DFT results

Calculations on C$_{7}$H$_{6}$BrN$_{3}$O [P$\bar{1}$] with r2SCAN+rVV10 yield an electron band mass of 3.60 m_e.
Calculations on Bi2 Ni1 O6 [P4$_{2}$/mnm] with r2SCAN+U yield an electron band mass of 0.45 m_e.